First-principles data

Within PET-MAD-S 1.6+D3(BJ) (machine-learned potential), hexagonal B2NP [No. 187] is found to have a unit cell volume (4 atoms) of 50.06 Å³.
monoclinic C7H6AgClO3 [No. 15] was studied in r²SCAN+rVV10, where its unit cell volume equals 1552 Å³, its number of atoms in the cell equals 144 and its volume per atom equals 10.78 Å³.
CoNi2Al [P4/mmm] was studied in PET-OMat-S (machine-learned potential), where its unit cell volume equals 45.17 Å³ and its number of formula units Z equals 1.
β-GaN was studied in PET-MAD-S 1.6+D3(BJ) (machine-learned potential), where its unit cell volume (8 atoms) equals 90.16 Å³.
cubic NiGe [No. 221] was studied in DFT-PBE, where its unit cell volume (Z = 1) equals 26.39 Å³.
Within DFT-PBEsol, rhombohedral ZnAlPSe [No. 160] is found to have a unit cell volume (hexagonal axes, Z = 3) of 255.6 Å³.
Within SevenNet-l3i5 (machine-learned potential), HfInTe2 [R-3m] is found to have a unit cell volume (hexagonal axes) of 401.6 Å³ and a number of formula units Z of 3.
Within r²SCAN+rVV10, cubic Rb4H3Cl [No. 229] is found to have a unit cell volume of 402.2 Å³ and a number of atoms in the cell of 16.